Simulation summary

1. Ni2BiSbO8 in Imm2: vdW-DF-C09 (remark: doubtful: it includes the strain energy of another functional's geometry) formation energy referenced to the I41md phases of NiBiO4 and NiSbO4 6.785 meV per atom
2. MnNaK2Br5 in Cmc2_1: r2SCAN+U+rVV10 shifted to the HSE06 gap RI (long-wavelength limit) 1.74, ε∞ 3.04, optical constant n at 589 nm 1.78, optical birefringence (λ → ∞) 0.020, Δn at 589 nm 0.023, Abbe number 33
3. La4SbTe2S in P2/m: r2SCAN+rVV10 11 component of the elastic stiffness tensor in Voigt notation 108 GPa, 12 component of the elastic stiffness tensor in Voigt notation 33.4 GPa, 13 component of the elastic stiffness tensor in Voigt notation 51.2 GPa, 22 component of the elastic stiffness tensor in Voigt notation 106 GPa, 23 component of the elastic stiffness tensor in Voigt notation 50.4 GPa, 33 component of the elastic stiffness tensor in Voigt notation 90.0 GPa
4. amorphous Ge–O (33.3 at.% Ge and 66.7 at.% O), point defect Ga_Ge: HSE06 (remark: this method failed its lab check; a learned potential made the glass) standard deviation over sites of the 0/-1 transition level above the valence band edge 0.22 eV
5. VHf3N4 in P-6m2: LDA N(E) within ~0.2 eV of EF 0.496 states/eV per atom
6. YCu4P2 in P42/mnm: r²SCAN ΔHf -0.6 eV atom⁻¹
7. Zn3Cu4Pt in Pmma: r²SCAN shortest Cu–Zn distance 2.55 Å, shortest Pt–Cu distance 2.63 Å
8. 4H-MnBaO3 in P6_3/mmc: r2SCAN+U ΔHf -2.5 eV atom⁻¹
9. Sn2HfS6 in P-31m: rev-vdW-DF2 orientationally averaged effective hole mass (harmonic average) 0.550 m0
10. InPdRhTi in I-4m2: r²SCAN zz component of the Pd electric-field-gradient tensor in its principal axis system -1.58 ×10²¹ V/m², EFG asymmetry parameter η at the Pd site 0.00, absolute value of eQV_zz/h at the palladium nucleus 25.2 MHz, Pd NQR frequency ν_NQR (highest line) 7.56 MHz, zz component of the In electric-field-gradient tensor in its principal axis system 0.30 ×10²¹ V/m², EFG asymmetry parameter η at the In site 0.00
11. CuLaGe2Si in I4mm: HSE06 calculated band gap Eg 0.0 eV
12. delta-Ni2Si: r2SCAN+D3 orientation-averaged shear modulus G 77.6 GPa, tensile modulus (isotropic) 209 GPa, ν (polycrystalline) 0.346, C11 277 GPa, C12 167 GPa, C13 161 GPa [measured: Young's modulus 160.88 GPa]